Q: What does r2SCAN give for CaNi2Zn2 (space group I4/mmm)?
A: The unit cell volume is 161.5 Å³, the number of atoms in the cell is 10 and the volume per atom is 16.15 Å³.

Q: What does r2SCAN give for Hf2NbVO8F2 (space group Cm)?
A: The unit cell volume (28 atoms) is 455.4 Å³.

Task: estimate the mBEEF result for NaBe4As3 (space group R-3m).
Answer: volume of the unit cell (hexagonal axes) 379.3 Å³ and number of formula units Z 3

Task: estimate the PBE result for Tb3Fe2Pd2Pb4 (space group Immm).
Answer: unit cell volume (Z = 2) 506.0 Å³

Task: estimate the PBEsol result for Zr3N (space group R-3c).
Answer: unit cell volume (hexagonal axes) 424.0 Å³, number of formula units Z 6 and volume per atom 17.67 Å³

Task: estimate the r2SCAN result for CuCd7Rh15TiO32 (space group R3m).
Answer: unit cell volume (hexagonal axes, Z = 3) 2016 Å³

Task: estimate the PBEsol result for Ti2TaVSi4 (space group Pmmm).
Answer: volume of the unit cell 112.8 Å³ and number of atoms in the cell 8

Q: What does PBEsol give for AgTaP2 (space group R-3m)?
A: The unit-cell volume (hexagonal axes, Z = 3) is 198.2 Å³.

Q: What does PET-MAD-S 1.6 (machine-learned potential) give for La3Pt2Ge4 (space group C2/m)?
A: The unit-cell volume (18 atoms) is 414.1 Å³ and the volume per atom is 23.00 Å³.

Task: estimate the PBE+D3(BJ) result for TiS2 (space group P6_3/mmc).
Answer: cell volume (Z = 2) 109.9 Å³

Q: What does PBEsol give for WGe2 (space group P6_222)?
A: The conventional cell volume is 134.6 Å³ and the number of atoms in the cell is 9.

Q: What does PBEsol give for ordered Cd0.5Zn0.5O (space group P-4m2)?
A: The unit cell volume (4 atoms) is 55.58 Å³.

Task: estimate the PBEsol result for GaIn7N8 (space group Pmm2).
Answer: unit cell volume 239.3 Å³, number of atoms in the cell 16 and volume per atom 14.96 Å³

Q: What does r2SCAN give for SrAg2O4 (space group P4_2/mmc)?
A: The volume of the unit cell is 224.6 Å³ and the number of atoms in the cell is 14.

Q: What does r2SCAN+SOC give for Na3Ca3AsSb2 (space group P-62m)?
A: The conventional cell volume (9 atoms) is 246.4 Å³ and the volume per atom is 27.38 Å³.

Task: estimate the LDA result for ordered ZnS0.5Se0.5 (space group P3m1).
Answer: unit-cell volume 159.7 Å³ and number of atoms in the cell 8

Q: What does r2SCAN give for fluorite-type AmO2?
A: The unit cell volume is 155.9 Å³, the number of formula units Z is 4 and the volume per atom is 12.99 Å³.

Task: estimate the PBEsol result for CuAu3Ag2In4Sn2 (space group Amm2).
Answer: unit cell volume 526.2 Å³ and number of atoms in the cell 24

Task: estimate the r2SCAN+rVV10 result for EuNb6Cl18 (space group R-3).
Answer: cell volume (hexagonal axes, Z = 3) 1908 Å³ and volume per atom 25.44 Å³

Q: What does BLYP give for VRh (space group Pm-3m)?
A: The unit cell volume (Z = 1) is 29.74 Å³ and the volume per atom is 14.87 Å³.

Task: estimate the r2SCAN result for Al5P2Sb3 (space group I-4m2).
Answer: unit cell volume 511.6 Å³ and number of formula units Z 2

Q: What does MACE-MPA-0 (machine-learned potential) give for LuNbO4 (space group P2/c)?
A: The unit cell volume (Z = 2) is 144.9 Å³.

Task: estimate the r2SCAN+rVV10 result for RhICl2 (space group C2/m).
Answer: cell volume (Z = 4) 405.8 Å³

Q: What does PBE give for W5Mo2 (space group Fmmm)?
A: The cell volume is 449.9 Å³ and the number of formula units Z is 4.